Simulation summary

zircon (O4SiZr), vacancy on the O sublattice (V_O) by HSE06 => metastable transition level above valence band (+2/+1) 3.71 eV, metastable transition level below conduction band (+2/+1) 2.74 eV, metastable transition level above valence band (+1/0) 3.03 eV, metastable transition level below conduction band (+1/0) 3.42 eV